First-principles data

PuCuKTeS2 [P21/m, monoclinic] by r2SCAN+rVV10 -> density of electronic states at ε_F 0.40 per eV per atom
Pd7LaAs2 [I4/mmm, tetragonal] by DFT (r2SCAN) -> density of electronic states at ε_F 0.41 per eV per atom
YMoON2 [P1] by DFT (r2SCAN) -> density of electronic states at ε_F 0.25 per eV per atom
CuCo6Y12 [Im-3, cubic] by DFT (r2SCAN) -> density of electronic states at ε_F 0.71 per eV per atom